First-principles data

According to r²SCAN, bismuth scandium oxide (BiScO₃) (space group Pnma) has a weighted surface energy γ̄ (Wulff shape) of 0.52 J/m^2, a percentage area of the main crystallographic form in the equilibrium habit of 50 %, a Wulff shape flatness of 1.65, an elongation of the equilibrium crystal shape of 1.11, a sphericity of the Wulff shape of 0.80 and an E_f of a 5 nm nanoparticle of -2.420 eV atom⁻¹.

At the r²SCAN level, Ba₅Ru₈O₂₄(O₂)₂ (space group C2/m) shows a weighted surface energy γ̄ (Wulff shape) of 0.44 J/m^2, a percentage area of the main crystallographic form in the equilibrium habit of 61 %, a Wulff shape flatness of 3.29, an elongation of the equilibrium crystal shape of 1 and an E_f of a 5 nm nanoparticle of -1.533 eV atom⁻¹.

According to r²SCAN, Co2Pt9 (space group P-3m1) has a weighted surface energy γ̄ (Wulff shape) of 1.45 J/m^2, a percentage area of the main crystallographic form in the equilibrium habit of 43 %, a Wulff shape flatness of 1.7, an elongation of the equilibrium crystal shape of 1, a sphericity of the Wulff shape of 0.84 and an E_f of a 5 nm nanoparticle of 0.141 eV atom⁻¹.

According to r²SCAN, Er₃Zn₄Si₄ (space group Immm) has a weighted surface energy γ̄ (Wulff shape) of 1.18 J/m^2, a Wulff shape flatness of 1.07, an elongation of the equilibrium crystal shape of 1.01, a sphericity of the Wulff shape of 0.93 and an E_f of a 5 nm nanoparticle of -0.406 eV atom⁻¹.